PBEsol gives MgBaO₂ (space group P4/nmm) (under an applied pressure of 8 GPa) a wavenumber of the lowest-lying optical phonon at the Brillouin zone centre (negative if imaginary) of 90.23 cm⁻¹.

r2SCAN predicts that ordered Sr₀.₅Ca₀.₅Zn (space group R3m) has a modulus of elasticity in shear of 10.5 GPa, a Young's modulus E of 27.3 GPa, a negative ratio of transverse to axial strain of 0.30, a calculated density of 3.39 g/cm^3, a bulk modulus under hydrostatic loading of 20.2 GPa and a universal elastic anisotropy index of 1.6.

r2SCAN+rVV10 gives PdCo₅Se₁₂ (space group C2/m) an average volume per atom of 18.6 A^3/atom.

r2SCAN predicts that a random solid solution of Ir₀.₂₅₄Ag₀.₇₄₆ (space group Fm-3m) has an average volume per atom of 16.4 A^3/atom.

r2SCAN+rVV10 gives amorphous B44Si34C22 at 2.098 g/cm³ (remark: a learned potential made the glass; the alloy has partly unmixed; this method failed its lab check; its conductivities tend to be low) a κ_AF(300 K) of 0.889 W m-1 K-1 and an α(300 K) of 0.465 mm²/s.

r2SCAN gives Cu₃LaS₃ (space group P-31m) an avg. on-site spring constant k of La of 131 N/m, an avg. on-site spring constant k of Cu of 48 N/m and an avg. on-site spring constant k of S of 123 N/m.

r2SCAN+U gives MnTl₂GeF₆ (space group Fm-3m) a magnetic moment of 0.00 μB per atom.

r2SCAN gives NbLa₂KO₆ (space group C2/m) a calculated density of 5.32 g/cm^3, an energy relative to the most stable decomposition products of -32 meV/atom and a cohesion energy of 6.50 eV atom⁻¹.

r2SCAN+rVV10 predicts that Sr2PbTe3 (space group Immm) has an electron DOS effective mass of 1.0 m0, a 300 K effective density of conduction-band states N_C of 2.5e+19 cm^-3, an energy difference between the first and second conduction bands of 1.17 eV, a hole effective mass of 0.28 m0, a density of states effective mass of holes of 2.5 m0 and a valence band effective density of states N_v at 300 K of 9.6e+19 cm^-3.

PBEsol gives the Mn_{Co} defect (site 2 of 2) in Al₄CuNiCo₂ (space group Pmm2) (1 of 8 replaced) a density of states within about 0.4 eV of the Fermi energy of 0.485 states/eV per atom.

r2SCAN+rVV10 predicts that UNa₂Se₄ (space group Cmmm) has a formation energy relative to the convex hull of 132 meV/atom, a cohesion energy of 3.91 eV atom⁻¹, a calculated density of 4.92 g/cm^3 and an E_form (SOC) of -1.211 eV atom⁻¹.

r2SCAN predicts that ZrFeCo4 (space group F-43m) has a formation energy per atom of -0.17 eV atom⁻¹.